Computed values

compound	symmetry	functional	lowest optical phonon frequency at Γ (imaginary shown as negative) [cm⁻¹]
monoclinic CdHgS₂	Cm	GGA-PBEsol	24.96
monoclinic C₄S₆	P2₁/c	SevenNet-0+D3(BJ) (machine-learned potential)	53.69